Simulation summary

We ran DFT (r2SCAN) on a (100)-oriented surface of cubic zirconium ruthenium boride (ZrRu₃B) (Pm3̄m, #221) and found that its CO adsorption energy (r2SCAN) is -2.80 eV.

We ran DFT (r2SCAN) on a (100)-oriented surface of cubic titanium nitride (Ti₄N₃) (Pm3̄m, #221) and found that its CO adsorption energy (r2SCAN) is -4.115 eV.